crystal & space group & method & C 2p orbital occupancy per atom & occupied C 2p band center relative to the valence band maximum [eV] & H 1s orbital occupancy per atom & occupied H 1s band center relative to the valence band maximum [eV] & O 2p orbital occupancy per atom & occupied O 2p band center relative to the valence band maximum [eV] \\
\hline
C4H7ONICl & P-1 & r2SCAN+rVV10 & 2.7 & -5.29 & 0.7 & -5.21 & 4.6 & -3.86 \\